When Tb2Ru2O7 [Fd-3m] is calculated with r²SCAN (remark: 4f levels left out), the E_hull is 0.0 meV atom⁻¹, the density ρ is 7.97 g/cc and the net magnetic moment excluding 4f moments is 0.00 μB per formula unit.

When Cs₂AmO₂Cl₄ [C2/m] is calculated with r²SCAN+rVV10, the E_hull is 1 meV atom⁻¹, the atomization energy per atom is 3.85 eV atom⁻¹, the density ρ is 4.45 g/cc and the formation energy E_f calculated with spin–orbit coupling (SOC) is -2.227 eV atom⁻¹.

We ran r²SCAN+rVV10 on K₂PuAl₂Sb₄ [C2/m] and found that its E_hull is 42 meV atom⁻¹, its atomization energy per atom is 3.24 eV atom⁻¹, its density ρ is 5.05 g/cc and its formation energy E_f calculated with spin–orbit coupling (SOC) is -0.553 eV atom⁻¹.

We ran r²SCAN+rVV10 on CaTe₂ [Pa3̄] and found that its E_hull is 86 meV atom⁻¹, its atomization energy per atom is 3.61 eV atom⁻¹, its density ρ is 4.61 g/cc and its formation energy E_f calculated with spin–orbit coupling (SOC) is -1.192 eV atom⁻¹.

We ran r²SCAN on K₂IrBr₂F₄ [C2/m] and found that its E_hull is 21 meV atom⁻¹, its atomization energy per atom is 3.63 eV atom⁻¹, its density ρ is 4.19 g/cc and its formation energy E_f calculated with spin–orbit coupling (SOC) is -1.979 eV atom⁻¹.

We ran r²SCAN+U on CsFe(SeO₄)₂ [P3̄m1] and found that its E_hull is 46 meV atom⁻¹ and its density ρ is 3.63 g/cc.

We ran r²SCAN on CaB2TeO6 [R-3] and found that its E_hull is 116 meV atom⁻¹, its atomization energy per atom is 5.65 eV atom⁻¹, its density ρ is 4.02 g/cc and its formation energy E_f calculated with spin–orbit coupling (SOC) is -2.260 eV atom⁻¹.

We ran r²SCAN+rVV10 on C₆H₆CdN₄ [P1̄] and found that its E_hull is 231 meV atom⁻¹, its atomization energy per atom is 4.71 eV atom⁻¹ and its density ρ is 2.01 g/cc.

We ran r²SCAN+rVV10 on KLiOsBr₆ [P3̄1c] and found that its E_hull is 55 meV atom⁻¹, its atomization energy per atom is 3.14 eV atom⁻¹, its density ρ is 4.36 g/cc and its formation energy E_f calculated with spin–orbit coupling (SOC) is -0.919 eV atom⁻¹.

We ran r²SCAN on RbZn2AsH2 [Cmcm] and found that its E_hull is 27 meV atom⁻¹, its atomization energy per atom is 2.15 eV atom⁻¹ and its density ρ is 3.92 g/cc.

When FrAmCl₃ [I4/mcm] is calculated with r²SCAN+rVV10, the E_hull is 13 meV atom⁻¹, the density ρ is 5.48 g/cc and the formation energy E_f calculated with spin–orbit coupling (SOC) is -2.400 eV atom⁻¹.

When MnPuF₆ [Fm3̄m] is calculated with r²SCAN+U, the E_hull is 58 meV atom⁻¹, the density ρ is 4.51 g/cc and the formation energy E_f calculated with spin–orbit coupling (SOC) is -3.507 eV atom⁻¹.

We ran r²SCAN+rVV10 on Rb₂Au₂PaTe₄ [C2/m] and found that its E_hull is 23 meV atom⁻¹, its atomization energy per atom is 3.78 eV atom⁻¹ and its density ρ is 7.01 g/cc.

We ran r²SCAN+rVV10 on C₁₀H₁₁ClO₂ [P1̄] and found that its E_hull is 192 meV atom⁻¹, its atomization energy per atom is 4.80 eV atom⁻¹ and its density ρ is 1.50 g/cc.

We ran r²SCAN+rVV10 on Rb₂CaCeS₄ [P2/m] and found that its E_hull is 4 meV atom⁻¹, its atomization energy per atom is 4.55 eV atom⁻¹ and its density ρ is 3.56 g/cc.

We ran r²SCAN+U on TiVO₄ [Cmmm] and found that its E_hull is 25 meV atom⁻¹ and its density ρ is 4.45 g/cc.

We ran r²SCAN+U on Ba₄NiO₆ [R3̄c] and found that its E_hull is 57 meV atom⁻¹ and its density ρ is 6.30 g/cc.

We ran r²SCAN+U+rVV10 on RbNiIrCl₆ [P312] and found that its E_hull is 34 meV atom⁻¹, its density ρ is 3.79 g/cc and its formation energy E_f calculated with spin–orbit coupling (SOC) is -1.146 eV atom⁻¹.

We ran r²SCAN+U on Rb₂Ni₃PdF₁₂ [R3̄m] and found that its E_hull is 56 meV atom⁻¹ and its density ρ is 4.16 g/cc.

We ran r²SCAN+rVV10 on Rb₂HgTe₂ [Ibam] and found that its E_hull is 0.0 meV atom⁻¹, its atomization energy per atom is 2.39 eV atom⁻¹, its density ρ is 5.08 g/cc and its formation energy E_f calculated with spin–orbit coupling (SOC) is -0.909 eV atom⁻¹.

We ran r²SCAN on CuMnRhO₆ [P3̄1c] and found that its E_hull is 137 meV atom⁻¹, its atomization energy per atom is 4.32 eV atom⁻¹ and its density ρ is 6.01 g/cc.

When CaHg3Br8 [R-3m] is calculated with r²SCAN+rVV10, the E_hull is 25 meV atom⁻¹, the atomization energy per atom is 2.31 eV atom⁻¹, the density ρ is 5.89 g/cc and the formation energy E_f calculated with spin–orbit coupling (SOC) is -0.948 eV atom⁻¹.

We ran r²SCAN+rVV10 on C11H10CuN4O5 [P-1] and found that its E_hull is 182 meV atom⁻¹, its atomization energy per atom is 5.07 eV atom⁻¹ and its density ρ is 1.99 g/cc.

When Cu₂TeSe₃ [Cc] is calculated with r²SCAN, the E_hull is 57 meV atom⁻¹, the atomization energy per atom is 3.02 eV atom⁻¹, the density ρ is 5.83 g/cc and the formation energy E_f calculated with spin–orbit coupling (SOC) is -0.079 eV atom⁻¹.